{"compound": "trigonal AuPbBi", "space_group": "P3m1", "method": "rSCAN", "cell volume V (3 atoms) [Å³]": 88.42}
{"compound": "monoclinic HfSnPt2Se8", "space_group": "P2/m", "method": "rev-vdW-DF2", "cell volume V [Å³]": 282.2, "number of formula units Z": 1, "volume per atom [Å³]": 23.51}
{"compound": "hexagonal Lu2GaScO6", "space_group": "P-6m2", "method": "PET-OMAD-S (machine-learned potential)", "cell volume V (Z = 1) [Å³]": 125.8, "volume per atom [Å³]": 12.58}
{"compound": "tetragonal CaMgV2P4", "space_group": "P4/mmm", "method": "MACE-MPA-0 (machine-learned potential)", "cell volume V [Å³]": 139.7, "number of atoms in the cell": 8, "volume per atom [Å³]": 17.46}
{"compound": "tetragonal CoNi3Cu4", "space_group": "P4mm", "method": "r2SCAN meta-GGA", "cell volume V (Z = 1) [Å³]": 88.29}
{"compound": "trigonal HfZr5C3N3", "space_group": "P3m1", "method": "MACE-MPA-0 (machine-learned potential)", "cell volume V (12 atoms) [Å³]": 152.1}
{"compound": "hexagonal Cs2Cd3Pb", "space_group": "P63/mmc", "method": "r2SCAN meta-GGA", "cell volume V [Å³]": 429.1, "number of formula units Z": 2}
{"compound": "hexagonal InVC2", "space_group": "P63mc", "method": "DFT (PBE)", "cell volume V (Z = 2) [Å³]": 113.6}
{"compound": "tetragonal Hg4BeSe5", "space_group": "I-4", "method": "r²SCAN+rVV10", "cell volume V [Å³]": 520.2, "number of atoms in the cell": 20}
{"compound": "orthorhombic HfGa5", "space_group": "Cmmm", "method": "PET-MAD-S 1.6 (machine-learned potential)", "cell volume V (12 atoms) [Å³]": 204.2}
{"compound": "monoclinic Sc16Co24NiIr7", "space_group": "C2/m", "method": "r2SCAN meta-GGA", "cell volume V (96 atoms) [Å³]": 1372}
{"compound": "monoclinic CdSiO3", "space_group": "Cm", "method": "revPBE", "remark": "doubtful: it relaxed to a cell whose proportions differ from the given one's by over 8%", "cell volume V (Z = 4) [Å³]": 252.2}
{"compound": "tetragonal Hf4NiPt", "space_group": "P4/nbm", "method": "DFT (PBE)", "cell volume V [Å³]": 228.0, "number of formula units Z": 2}
{"compound": "hexagonal YAg3Zn2", "space_group": "P6/mmm", "method": "r2SCAN meta-GGA", "cell volume V [Å³]": 113.6, "number of atoms in the cell": 6}
{"compound": "orthorhombic Hf3TaC4", "space_group": "Cmmm", "method": "SOGGA", "cell volume V (16 atoms) [Å³]": 188.4}
{"compound": "cubic perovskite SrNbO3", "method": "DFT-LDA", "cell volume V [Å³]": 63.67, "number of atoms in the cell": 5}